First-principles data

DFT (PBEsol) gives CsAg2RhCl6 [R-3] an arithmetic mean of the Voigt and Reuss shear moduli of 6.02 GPa, a Hill-averaged Young's modulus of 16.27 GPa, a C11 of 39.00 GPa, a C12 of 23.58 GPa and a C13 of 9.40 GPa.